| crystal | symmetry | functional | onset of direct absorption at 1 per μm [eV] | calculated onset above band gap [eV] | onset of direct absorption at 10 per μm [eV] | direct absorption at 589 nm [per μm] | efficiency of an ideal solar cell 0.5 μm thick by direct absorption [%] |
|---|---|---|---|---|---|---|---|
| Cs3Sr2CaF9 | P-3m1 | r2SCAN shifted to the HSE06 gap | 8.72 | 0.06 | 9.62 | 0.00 | 0.0 |
| KAgCO3 | Pcca, #54 | r2SCAN shifted to the HSE06 gap | 4.70 | 0.91 | 4.92 | 0.00 | 0.0 |